{"formula": "Fe5Ga2Si", "sg": "I4/mmm", "case": "(101) surface, ending in half a plane of Fe over half a plane of Si, half a plane of Fe and Ga", "xc": "r2SCAN", "work function [eV]": 4.40}
{"formula": "La2NiGa12", "sg": "P4/nbm", "case": "(102) surface, ending in Ga over 2 Ga, Ga, 2 Ga, Ga, La2Ni and 2 Ga", "xc": "r2SCAN", "work function [eV]": 4.25}
{"formula": "Sc4BBi2", "sg": "I4/mmm", "case": "(103) surface, ending in Bi over Sc", "xc": "r2SCAN", "work function [eV]": 3.94}
{"formula": "La5Tl3", "sg": "I4/mcm", "case": "(101) surface, ending in La over Tl", "xc": "r2SCAN", "work function [eV]": 3.07}
{"formula": "Mn5Si(001)", "sg": "Cmmm", "case": "terminated by 3 Mn, with Mn2Si beneath", "xc": "r2SCAN", "work function [eV]": 4.52}
{"formula": "Zr6O2N(011)", "sg": "Pnnm", "case": "Zr2O-terminated, with Zr2N beneath", "xc": "r2SCAN", "work function [eV]": 3.01}
{"formula": "Co2Ni3Cu(0001)", "sg": "P-3m1", "case": "18.2 Å thick", "xc": "r2SCAN", "work function [eV]": 4.79}
{"formula": "Ti6C5O", "sg": "C2/m", "case": "(010) surface, 13.6 Å film", "xc": "vdW-DF3-opt1", "work function [eV]": 4.20}
{"formula": "FeAuZn(100)", "sg": "P4/nmm", "case": "11.8 Å thick", "xc": "PBEsol", "work function [eV]": 4.36}
{"formula": "Y2Ni2Au(010)", "sg": "Cmmm", "case": "Au-terminated, with Y beneath", "xc": "r2SCAN", "work function [eV]": 4.47}
{"formula": "SrLa2(10-10)", "sg": "P-3m1", "case": "13.1 Å thick", "xc": "r²SCAN+SOC", "work function [eV]": 2.76}
{"formula": "YTiRuSi2(001)", "sg": "I-4m2", "case": "terminated by a half layer of Si, with Y beneath", "xc": "r2SCAN", "work function [eV]": 4.57}